First-principles data

crystal  symmetry  method  remark  result
HgBeF4  I4_1/a, No. 88  r2SCAN meta-GGA  -  volume of the conventional unit cell 268.3 Å³; number of formula units Z 4; volume per atom 11.18 Å³
GaSb  -  PET-OMAD-S (machine-learned potential)  -  unit cell volume (8 atoms) 228.1 Å³
TiVO3  R3c, No. 161  r2SCAN meta-GGA  not the ground state  unit cell volume (hexagonal axes, Z = 6) 310.1 Å³
ScZrAl2  P4/mmm  r2SCAN meta-GGA  -  unit cell volume (4 atoms) 76.92 Å³
SrAl2F8  Cmmm  r2SCAN+rVV10  -  volume of the unit cell (22 atoms) 303.8 Å³; volume per atom 13.81 Å³
NaBi2  Fd-3m, No. 227  PET-OMAD-S (machine-learned potential)  -  cell volume V (24 atoms) 795.2 Å³; volume per atom 33.13 Å³
HfGeSeTe3  Cmc21  rev-vdW-DF2  -  volume of the unit cell (24 atoms) 686.0 Å³; volume per atom 28.58 Å³
antifluorite Mg2Sn  Fm-3m, No. 225  LAK  -  unit cell volume (Z = 4) 317.6 Å³
ScTiPt2Cu2Al2  P-4m2, No. 115  r2SCAN meta-GGA  -  unit cell volume 118.7 Å³; number of formula units Z 1; volume per atom 14.84 Å³
Ni2FeTi3(PO4)6  R3, No. 146  r2SCAN+U  -  unit cell volume (hexagonal axes, 108 atoms) 1297 Å³; volume per atom 12.01 Å³
Rb2Li2ZrTe4  C222  r2SCAN meta-GGA  -  unit cell volume (18 atoms) 656.8 Å³; volume per atom 36.49 Å³
AlHTe  P2_1/c, No. 14  r2SCAN+rVV10  -  cell volume (12 atoms) 249.4 Å³
ordered In0.5Al0.5As0.25Sb0.75  R3m, No. 160  r2SCAN meta-GGA  -  unit-cell volume (hexagonal axes) 732.4 Å³; number of atoms in the cell 24
IBr3  P-1  r2SCAN+D3(BJ)  -  volume of the conventional unit cell (Z = 2) 280.4 Å³; volume per atom 35.05 Å³
CsN3  C2/m, No. 12  r2SCAN meta-GGA  -  unit cell volume 169.3 Å³; number of formula units Z 2
CaPt3B  P4mm, No. 99  r2SCAN meta-GGA  -  cell volume V (5 atoms) 78.55 Å³
TiAl2Si  I4/mmm, No. 139  DFT (PBEsol)  -  unit cell volume 117.8 Å³; number of formula units Z 2
Sr2GaSnBi  Pmmn  r2SCAN+rVV10  -  unit cell volume (Z = 2) 329.2 Å³; volume per atom 32.92 Å³
rosiaite (PbSb2O6)  -  r2SCAN-L  -  volume of the conventional unit cell (9 atoms) 133.2 Å³
ZrTa2SiC4  R3m, No. 160  PET-OMat-S (machine-learned potential)  -  unit cell volume (hexagonal axes, Z = 3) 265.6 Å³
Mg4Rh2CuAgSb4  Pc, No. 7  r2SCAN+rVV10  -  cell volume V (Z = 2) 487.4 Å³; volume per atom 20.31 Å³
B2 NiTi  Pm-3m, No. 221  DFT (PBE)  -  unit cell volume 27.31 Å³; number of formula units Z 1
(NH4)8(ClO4)(IO4)7  C2  HSE06+D3  -  unit cell volume (160 atoms) 1763 Å³
Sr3Tl2I2  I4/mmm  r2SCAN+rVV10  -  volume of the unit cell 494.6 Å³; number of formula units Z 2; volume per atom 35.33 Å³